| crystal | symmetry | system | method | remark | result | expt. |
|---|---|---|---|---|---|---|
| W3MoSe8 | P-6m2 | - | GW (G0W0@r2SCAN) | - | calculated band gap 1.40 eV | - |
| Sc3Mn2Zn intermetallic | #123 | - | r²SCAN | doubtful | formation energy -0.20 eV/atom | - |
| ordered CsSrP0.5As0.5 | #99 | - | HSE | - | calculated band gap 1.74 eV | - |
| vaesite (NiS2) | - | - | MS2 | - | calculated band gap 1.02 eV | band gap 0.3 eV (pyrite) |
| PbC2O4 | #2 | - | r2SCAN+rVV10 and r2SCAN | - | strongest infrared line 1605 cm-1; strongest infrared line's intensity 2004 km/mol; total infrared intensity 4764 km/mol; highest polar longitudinal frequency 1703 cm-1 | - |
| TiGaSbO6 | #102 | - | r²SCAN | - | rms displacement at 298 K (Ga, c) 0.053 Å; rms displacement at 298 K (Ga, perpendicular to c) 0.065 Å; rms displacement at 298 K (Ti, c) 0.055 Å; rms displacement at 298 K (Ti, perpendicular to c) 0.066 Å; rms displacement at 298 K (Sb, c) 0.047 Å; rms displacement at 298 K (Sb, perpendicular to c) 0.054 Å | - |
| K2CeMnO4 | P2/m | - | r2SCAN+U | - | shear modulus 39.5 GPa; Young's modulus 102 GPa; Poisson ratio 0.30; density 4.51 g/cm³; hydrostatic bulk modulus 82.9 GPa; universal anisotropy index 0.29 | - |
| Na3LaAc2S6 | C2/m | - | r2SCAN+rVV10 | - | mean Bader basin volume (Na) 9.9 Å³; mean Bader basin volume (La) 21.4 Å³; mean Bader basin volume (Ac) 24.5 Å³; mean Bader basin volume (S) 36.1 Å³ | - |
| Ti2Fe3Sb2 | R3m | - | r²SCAN | - | hydrostatic bulk modulus 85.4 GPa | - |
| SmPO4 | P6422 | - | r²SCAN | 4f levels left out | energy above hull 28 meV/atom; density 4.53 g/cm³ | - |
| Hf2Rh3Sn intermetallic | #164 | - | r²SCAN | - | nearest neighbours (Hf–Rh) 2.68 Å; nearest neighbours (Rh–Sn) 2.85 Å | - |
| Pt2CuZn | I4/mmm | (101) surface, ending in half a plane of Zn over Pt | r²SCAN | - | outer atoms move out from slab middle (Zn) -0.22 Å | - |
| crystalline TiZrC2 gate on a-HfSiO4, with 4.5 O/nm² at the interface | - | - | r2SCAN with HSE06 band edges | a learned potential made the glass; doubtful | hole barrier 4.77 eV | - |
| Mg2OSe | #59 | Co on the Mg site, site 2a at 0.25 0.25 0.17, in the growth that favours it most | r2SCAN with HSE06 band edges | - | formation energy with Fermi level at valence band top (charge +1) 0.15 eV; formation energy with Fermi level at valence band top (charge 0) 0.61 eV; formation energy with Fermi level at valence band top (charge -1) 2.75 eV; formation energy with Fermi level at valence band top (charge -2) 6.60 eV; formation energy with Fermi level at valence band top (charge -3) 10.83 eV | - |
| silver nickel aluminum oxide (AgNi2AlO4) | #121 | - | PET-OMat-S (machine-learned potential) | without LO-TO splitting | highest zone-center phonon frequency 695 cm-1 | - |
| rutile SnO2 | - | N–N complex (N_O–N_O) | r²SCAN | - | binding energy (positive if they attract) (N_O(0) + N_O(+3) → N_O–N_O(+3)) 3.38 eV; binding energy (positive if they attract) (N_O(0) + N_O(+2) → N_O–N_O(+2)) 2.57 eV; binding energy (positive if they attract) (N_O(0) + N_O(0) → N_O–N_O(0)) -0.01 eV; binding energy (positive if they attract) (N_O(-1) + N_O(0) → N_O–N_O(-1)) 0.12 eV; binding energy (positive if they attract) (N_O(-1) + N_O(-1) → N_O–N_O(-2)) -0.24 eV | - |
| calcium zirconium nitride (CaZrN2) | #166 | free holes | r2SCAN + SOC | The undoped crystal's own electrons and holes change the coefficient by 10 μV/K or more up to 10¹⁸ per cm³ at 900 K, and the second set's often at heavier doping and lower temperature too. Those values hang on the gap, and on giving electrons and holes the same relaxation time. r2SCAN usually makes a gap too narrow. HSE06 gives these bands a gap of 1.38 eV | Seebeck coefficient at 900 K (doping 1e+18 per cm³) 221 μV/K; Seebeck coefficient at 900 K (doping 1e+19 per cm³) 436 μV/K; Seebeck coefficient at 900 K (doping 1e+20 per cm³) 256 μV/K; Seebeck coefficient at 900 K (doping 1e+21 per cm³) 126 μV/K | - |
| RhAlK2SeS3 | #8 | 1 + 1 superlattice | TASK | - | calculated band gap 1.86 eV | - |
| Cu2TeBr6 | #148 | -2.4% uniaxial strain along [1-100] | r2SCAN+D3(BJ) | - | energy relative to the unstrained cell 1.773 meV/atom; uniaxial stress, positive in tension -0.869 GPa | - |
| CsRb2CdBr5 | I4/mcm | - | r2SCAN+rVV10 | - | mean electron effective mass 0.49 m_e | - |
| Ca2NAt | #166 | - | r²SCAN | - | nearest neighbours (Ca–N) 2.52 Å; nearest neighbours (Ca–At) 3.37 Å | - |
| RuCuZn6 | Cmmm | - | r²SCAN | - | states at the Fermi level 0.38 per eV per atom | - |
| lanthanum palladium germanide (La2Pd2Ge) | #71 | - | r²SCAN | - | reflectance (450 nm) 46 %; reflectance (550 nm) 50 %; reflectance (633 nm) 50 %; reflectance (650 nm) 50 % | - |
| LaSeF | #194 | free holes | HSE06 + SOC | - | Seebeck coefficient at 600 K (doping 1e+18 per cm³) 608 μV/K; Seebeck coefficient at 600 K (doping 1e+19 per cm³) 411 μV/K; Seebeck coefficient at 600 K (doping 1e+20 per cm³) 224 μV/K; Seebeck coefficient at 600 K (doping 1e+21 per cm³) 81 μV/K | - |
| Fe3Co3Pt2 intermetallic | #25 | - | r²SCAN | - | volume 12.8 Å³/atom | - |
| Ga6NPSb4 | #25 | - | HSE | - | density of states within about 0.4 eV of the Fermi level 0.054 states/eV per atom | - |
| lanthanum aluminum silicide (La2AlSi) | #38 | (010)-oriented surface, 4.5 Å film | HSE | - | work function 2.89 eV | - |
| Ti6IrZn intermetallic | #38 | - | r²SCAN | - | formation energy -0.32 eV/atom | - |
| Ba2Au7Al12 intermetallic | #174 | - | r²SCAN | - | nearest neighbours (Au–Al) 2.56 Å; nearest neighbours (Ba–Au) 3.40 Å; nearest neighbours (Ba–Al) 3.41 Å | - |
| niobium manganese arsenide (NbMnAs) | #62 | - | r²SCAN | - | resistivity times mean free path along worst axis 28.8 ×10⁻¹⁶ Ω m² | - |
| Sr2CuIn7 intermetallic | #115 | - | r²SCAN | - | mean Bader basin volume (Sr) 22.0 Å³; mean Bader basin volume (Cu) 21.6 Å³; mean Bader basin volume (In) 29.4 Å³ | - |
| VCo8 intermetallic | #139 | (110)-oriented surface, 5.2 Å film | GGA-PBEsol | doubtful | net magnetic moment 1.24 μB/atom | - |